Q: What does r²SCAN give for cubic TaCo intermetallic (Pm3̄m, no. 221) (-3% biaxial strain in the (001) plane) (remark: not the ground state; doubtful)?
A: The M_orb for the most magnetic atomic species is 0.089 μB, the strain-induced change in total energy is 28.20 meV/atom and the average in-plane stress (tensile positive) is -10.51 GPa.